First-principles data

With RPBE, we obtain for trigonal HfTiWN3 (P3m1) a volume of the conventional unit cell of 64.41 Å³ and a number of formula units Z of 1. With PET-OMat-S (machine-learned potential), we obtain for tetragonal Na2LiPSe4 (I-4) a volume of the conventional unit cell (Z = 2) of 406.8 Å³. With LAK, we obtain for B1 AlP a volume of the conventional unit cell of 127.7 Å³, a number of atoms in the cell of 8 and a volume per atom of 15.97 Å³. Calculations on tetragonal In2AlPAs2 (I-4m2) with DFT (LDA) yield a volume of the conventional unit cell of 297.9 Å³, a number of formula units Z of 2 and a volume per atom of 24.83 Å³. Calculations on monoclinic Mg2Pd2Al (C2/c) with DFT-r2SCAN yield a volume of the conventional unit cell (Z = 4) of 348.6 Å³ and a volume per atom of 17.43 Å³. With DFT-r2SCAN, we obtain for tetragonal TlNi2S2 (I4/mmm) a volume of the conventional unit cell (Z = 2) of 183.8 Å³. With DFT-PBEsol, we obtain for CdSe (Fm-3m) a volume of the conventional unit cell (Z = 4) of 177.6 Å³. Calculations on orthorhombic Y2Cu2MgS5 (Cmc2_1) with r²SCAN+rVV10 yield a volume of the conventional unit cell (40 atoms) of 830.0 Å³ and a volume per atom of 20.75 Å³. With DFT-PBEsol, we obtain for rhombohedral MgSc2SiO6 (R-3) a volume of the conventional unit cell (hexagonal axes) of 295.4 Å³ and a number of atoms in the cell of 30. With CHGNet 0.3.0 (machine-learned potential), we obtain for rock-salt TlBr a volume of the conventional unit cell of 312.5 Å³, a number of atoms in the cell of 8 and a volume per atom of 39.07 Å³. With PET-OMat-S (machine-learned potential), we obtain for orthorhombic Cr2Sn3Ge (Amm2) a volume of the conventional unit cell of 212.0 Å³ and a number of formula units Z of 2. With HSE06+D3(BJ), we obtain for monoclinic ZrSnPtS6 (Cm) a volume of the conventional unit cell (Z = 2) of 361.6 Å³. With PET-OMat-S (machine-learned potential), we obtain for cubic LiCuBi (F-43m) a volume of the conventional unit cell (12 atoms) of 257.0 Å³. Calculations on tetragonal Ti8AgPdZn2 (I4/mmm) with DFT-r2SCAN yield a volume of the conventional unit cell (24 atoms) of 390.9 Å³. Calculations on cubic DyCu2Pb (Fm-3m) with MACE-MPA-0 (machine-learned potential) yield a volume of the conventional unit cell of 312.6 Å³ and a number of atoms in the cell of 16. Calculations on trigonal Ca10(AsO4)6(O2) (P-3) with DFT-HSE06 yield a volume of the conventional unit cell of 572.9 Å³ and a number of atoms in the cell of 42. With DFT-r2SCAN, we obtain for tetragonal ZrAu (P4/nmm) a volume of the conventional unit cell (4 atoms) of 79.72 Å³. Calculations on tetragonal ordered Ta0.5Nb0.5Ru (I4/mmm) with DFT-r2SCAN yield a volume of the conventional unit cell of 126.0 Å³, a number of atoms in the cell of 8 and a volume per atom of 15.75 Å³. With MACE-MPA-0 (machine-learned potential), we obtain for Sr2ScNbO6 (P4/mmm) a volume of the conventional unit cell of 138.2 Å³, a number of atoms in the cell of 10 and a volume per atom of 13.82 Å³. Calculations on orthorhombic SiCO4 (Cmmm) with MACE-MPA-0+D3(BJ) (machine-learned potential) yield a volume of the conventional unit cell of 99.88 Å³, a number of atoms in the cell of 12 and a volume per atom of 8.324 Å³. With vdW-DF3-opt2, we obtain for orthorhombic CuAsTe (Pnma) a volume of the conventional unit cell of 298.7 Å³ and a number of atoms in the cell of 12. Calculations on monoclinic NaFeF4 (P2_1/c) with r²SCAN+U yield a volume of the conventional unit cell of 307.2 Å³ and a number of atoms in the cell of 24. With DFT-r2SCAN, we obtain for Y3NiPtAg3 (P-62c) a volume of the conventional unit cell of 338.1 Å³ and a number of atoms in the cell of 16. With BEEF-vdW, we obtain for orthorhombic HfV5 (Cmmm) a volume of the conventional unit cell of 179.5 Å³ and a number of formula units Z of 2.